Tl2PbZrSe4 (C2/c), electrons
functional: HSE06+SOC
peak τ-scaled power factor σS²/τ at 300 K: 3.3 ×10¹⁰ W/(m K² s)
peak τ-scaled power factor σS²/τ at 600 K: 8.6 ×10¹⁰ W/(m K² s)
peak τ-scaled power factor σS²/τ at 900 K: 14 ×10¹⁰ W/(m K² s)

UBr3F (C2/m)
functional: r2SCAN+D4
sliding energy barrier: 3.54 meV Å⁻²
energy barrier for interlayer sliding at the more resistant gap if two exist: 3.54 meV Å⁻²

PdAg6Au (P-6m2)
functional: r²SCAN
interband contribution to ε_2 at 3 eV: 5.1
interband contribution to ε_2 at 5 eV: 4.0

Pb3Hg3SeTe5 (Cm)
functional: r²SCAN
calculated electronic band gap: 0.8 eV